DFT results

Formula; Space group; System; Functional; Result
Ca4LaBiTa2O12; P2_1; -; r²SCAN; "density ρ 6.49 g/cm^3; E_hull (compound itself excluded from the hull) 12 meV atom⁻¹"
skutterudite IrAs3; -; T/K = 600; r²SCAN; "isotope-pure lattice thermal conductivity (LTC) 12 W/mK; constant-volume heat capacity 2.10 MJ/(m³ K); mode-heat-capacity-weighted average anharmonic linewidth as a percentage of frequency 0.49; 100 × F_cubic/F_harmonic at classical thermal displacements 16"